Formula	Symmetry	Case	Functional	Remark	Result
barium cobalt carbide (Ba3CoC4)	C2/m, no. 12	-	r²SCAN	-	stiffness matrix element C11 118 GPa; stiffness matrix element C12 14.3 GPa; stiffness matrix element C13 42.1 GPa; stiffness matrix element C22 70.9 GPa; stiffness matrix element C23 21.5 GPa; stiffness matrix element C33 66.5 GPa
Li2CuSbS4	Pc	-2% biaxial strain in the (001) plane	HSE	-	theoretical band gap Eg 2.2 eV
intermetallic Sr2PtAg	P21/m, no. 11	-	r²SCAN	-	electronic density of states N(EF) with SO coupling 0.38 per eV per atom
YPSe2S2	P-1	-	r2SCAN+rVV10	-	theoretical band gap Eg 1.7 eV
rubidium sodium oxide (RbNaO)	P4/nmm, no. 129	n-type carriers	HSE06 + spin-orbit coupling	-	peak τ-scaled power factor σS²/τ at 300 K 2.4 ×10¹⁰ W/(m K² s); peak τ-scaled power factor σS²/τ at 600 K 6.8 ×10¹⁰ W/(m K² s); peak τ-scaled power factor σS²/τ at 900 K 12 ×10¹⁰ W/(m K² s)
Ta2N(11-2-1) on a LiAlSi(110) substrate	-	-	r2SCAN+rVV10	this method failed a lab check: work of separation	work of separation W_sep 2.40 J m⁻²
C7H5ClN2O2	P-1, no. 2	-	r2SCAN+rVV10	-	stiffness matrix element C44 4.8 GPa; stiffness matrix element C55 9.3 GPa; stiffness matrix element C66 10.6 GPa; stiffness matrix element C14 0.1 GPa; stiffness matrix element C15 -2.1 GPa; stiffness matrix element C16 -10.2 GPa
V6NS2	C2/m, no. 12	-	r²SCAN	-	cell volume per atom 12 Å³/atom
laihunite (Fe3Si2O8)	-	for T = 600 K	r2SCAN+U	-	phonon frequency at 50% of cumulative κ_lat (grain size 100 nm) 86 cm⁻¹; phonon frequency at 90% of cumulative κ_lat (grain size 100 nm) 235 cm⁻¹
molybdenum manganese phosphide (MoMn2P12)	C2/c, no. 15	-	r²SCAN	-	electron density-of-states effective mass 2.1 m_0; conduction band effective density of states Nc at 300 K 7.8e+19 cm⁻³; CB1–CB2 separation 0.61 eV; mh* 3.8 m_0; density-of-states mass md* for holes 4.9 m_0; effective valence band density of states (300 K) 2.7e+20 cm⁻³
barium magnesium titanium nitride (BaMg3TiN4)	Cm, no. 8	Ba-site vacancy (V(Ba))	r2SCAN with HSE06 band edges	-	emission bandwidth at 300 K for electron capture by a center of charge -1 0.45 eV
Cr4OF11	P2, no. 3	-	r2SCAN+U	-	shear elastic modulus 50.9 GPa; E-modulus 114 GPa; Poisson's ratio ν 0.12; mass density 3.93 g/cm^3; bulk modulus B 45.6 GPa; elastic anisotropy (universal index) 2.6
D024 HfPt3	P63/mmc, no. 194	-	r²SCAN	-	Fermi-level density of states 0.089 per eV per atom
Ca5V3O12Cl	P63/m	-	r²SCAN	-	ΔE_hull 0.0 meV atom⁻¹; cohesive energy (E_coh) 5.96 eV per atom; mass density 3.22 g/cm^3
lanthanum scandium chromium selenide (La2ScCrSe6)	P21/c, no. 14	-	r²SCAN	-	stiffness matrix element C44 43.6 GPa; stiffness matrix element C55 28.0 GPa; stiffness matrix element C66 40.7 GPa; stiffness matrix element C15 0.5 GPa; stiffness matrix element C25 0.0 GPa; stiffness matrix element C35 -0.7 GPa
calcium zirconium tin nitride (Ca9Zr5Sn4N18)	C2/m, no. 12	-	r2SCAN+rVV10	-	total magnetic moment per atom 0.0 μ_B/atom
Cs6Au2OBr2	C2/m, no. 12	-	r2SCAN+rVV10	-	cell volume per atom 45 Å³/atom
intermetallic La2MgPd2	P4/mbm, no. 127	-	r²SCAN	-	La 5d contribution to N(EF) in states per eV per La atom 1.03; La 4f contribution to N(EF) in states per eV per La atom 0.099; Pd 4d contribution to N(EF) in states per eV per Pd atom 0.095
Sc2RuGa8	P4/mmm	-	r²SCAN	-	real part of the relative permittivity at 633 nm 1.0; imaginary part of the dielectric constant at a wavelength of 633 nm 31
MnP2O8	C2/c, no. 15	-	r2SCAN+U	-	θCW -15 K
mercury beryllium sulfide (Hg3BeS4)	I-42m, no. 121	temperature: 300	GGA-PBEsol	-	κ_lat,c (300 K, BTE, PBEsol) 0.85 W m-1 K-1
intermetallic Y2ScMg3	P4/mmm, no. 123	-	r²SCAN	-	principal EFG component Vzz at the Y site -0.61 ×10²¹ V/m²; asymmetry parameter of the electric field gradient at Y 0.00; principal EFG component Vzz at the Sc site 0.42 ×10²¹ V/m²; asymmetry parameter of the electric field gradient at Sc 0.00; size of the Sc NMR quadrupolar coupling CQ 2.24 MHz; highest ν_NQR(Sc) 0.480 MHz
KBaAsS4	P21/m	-	r2SCAN+rVV10	-	electron density-of-states effective mass 1.4 m_0; conduction band effective density of states Nc at 300 K 4.2e+19 cm⁻³; CB1–CB2 separation 0.29 eV; mh* 0.98 m_0; density-of-states mass md* for holes 3.1 m_0; effective valence band density of states (300 K) 1.3e+20 cm⁻³
Li2AcInSe3S	Cm	-	GGA-PBEsol	-	hole effective mass (harmonic mean over directions) 0.626 m_0; Hill shear modulus 24.20 GPa; E_VRH 62.48 GPa; Poisson's ratio (Hill) 0.291; polycrystalline longitudinal elastic wave velocity vl 3.863 km s⁻¹
thallium indium sulfide (TlIn5S6)	P21/m, no. 11	-	r2SCAN+rVV10	-	stiffness matrix element C46 0.8 GPa
quaternary Heusler CrFeCoGa	F-43m, no. 216	-	GGA-PBEsol	-	K0 223 GPa
amorphous Al0.7Ga0.3O1.09N0.27/Ge	-	-	r2SCAN with hybrid band edges	a learned potential made the glass; this method failed its lab check	conduction band offset (CBO, Al0.7Ga0.3O1.09N0.27 relative to Ge) 1.652 eV; valence band offset (VBO, barrier for holes) 2.66 eV
niobium ruthenium boride (NbRuB)	Pmma, no. 51	(100) slab, half a layer of Ru termination above B	r²SCAN	-	electron work function 4.3 eV
a-Te-Ge-Si (27 at.% Ge and 20 at.% Si, balance Te)	-	-	r2SCAN+rVV10	a learned potential made the glass	ρ 4.83 g/cm^3
P-31m Ta2N(10-10) on Fm-3m Cu(110), fit 4	-	-	r2SCAN+rVV10	-	work of separation W_sep 3.28 J m⁻²; shortest interatomic distance across the interface 2.00 Å; contact potential difference Φ(Ta2N) − Φ(Cu) -0.287 eV
barium copper iron fluoride (Ba2Cu2FeF12)	P-1, no. 2	(001) slab, half a layer of F termination above half a layer of F and Cu	r²SCAN	-	isotropic part of the surface stress tensor (positive for tension) 0.9 N/m
ZnGeSe2	P3m1	-	r2SCAN and r2SCAN+rVV10	-	high-frequency dielectric constant 10.6; ionic part of the relative permittivity 13.0; real part of the refractive index 3.26; birefringence 0.239; reflectivity below the band gap 0.281; clamped-ion polarisability 16.8 Å³ per formula unit